Simulation summary

rhombohedral LuSc7O4 in R3m, #160 by r2SCAN meta-GGA => cell volume per atom 15.8 Å^3/atom
Y3GaSe2 in Immm, +2% biaxial strain in the (001) plane by HSE06 hybrid DFT => cell volume per atom 25.2 Å^3/atom
Cs2AgCuF6 in I4/mmm by r²SCAN+U => cell volume per atom 16.6 Å^3/atom
tetragonal Cu7NiAl8S16 in P-4m2, #115 by DFT (PBEsol) => cell volume per atom 17.9 Å^3/atom
tetragonal Ti2Co2CuAl5 in P4/mbm, #127 by r2SCAN meta-GGA => cell volume per atom 14.1 Å^3/atom
orthorhombic Ti2WCo3Al3 in Amm2, #38 by DFT (PBEsol) => cell volume per atom 13.5 Å^3/atom
tetragonal Pd2AgZn in P4/mmm, #123 by DFT-LDA => cell volume per atom 14.2 Å^3/atom
rhombohedral Zr5Cd4SnB8 in R3m, #160 by r2SCAN meta-GGA => cell volume per atom 14.3 Å^3/atom